compound  symmetry  method  crystallographic density Dx [g/cc]  cohesive energy per atom [eV/atom]
ordered Rb0.25Li0.75Br  I-42m, tetragonal  r²SCAN  3.12  3.11